GaN (000-1) covered by ZrMo2
functional: r²SCAN with HSE06 band edges
remark: this method failed its lab check
E_c − E_F at the interface: 0.38 eV
E_F − E_v at the interface: 2.78 eV

AlGaAs2 (110) covered by Hf
functional: r²SCAN with HSE06 band edges
remark: this method failed a lab check: a barrier's change between two contacts on one III–V crystal; this method failed a lab check: a barrier's change between two nitrides or other such compounds on Si or Ge
E_c − E_F at the interface: 0.687 eV
E_F − E_v at the interface: 1.05 eV

Si (111) covered by Er3Si5, with segregated Te
functional: r²SCAN with HSE06 band edges
remark: this method failed its lab check; 4f levels left out
E_c − E_F at the interface: 0.13 eV
E_F − E_v at the interface: 0.99 eV

β-Ga2O3 (100) covered by Cr3Ga
functional: r²SCAN with HSE06 band edges
remark: this method failed its lab check
E_c − E_F at the interface: 0.41 eV
E_F − E_v at the interface: 3.78 eV

CaAg (001) [Cmcm] deposited on AlP (110) [F-43m]
functional: r²SCAN+rVV10 with HSE06 band edges
remark: this method failed a lab check: a barrier's change between two metals on one substrate
E_c − E_F at the interface: 0.75 eV
E_F − E_v at the interface: 1.52 eV

4H-SiC (0001) covered by ScNi
functional: r²SCAN with HSE06 band edges
remark: this method failed its lab check
E_c − E_F at the interface: 1.11 eV
E_F − E_v at the interface: 2.03 eV

Sn (110) [I41/amd] deposited on Zn2V2O7 (111) [C2/m]
functional: r²SCAN+rVV10 with HSE06 band edges
remark: this method failed a lab check: a barrier's change between two metals on one substrate
E_c − E_F at the interface: 0.37 eV
E_F − E_v at the interface: 3.08 eV

ZrN on ZnTe(110)
functional: r²SCAN with HSE06 band edges
remark: this method failed a lab check: a barrier's change between two contacts on one III–V crystal; this method failed a lab check: a barrier's change between two nitrides or other such compounds on Si or Ge
E_c − E_F at the interface: 1.08 eV
E_F − E_v at the interface: 0.874 eV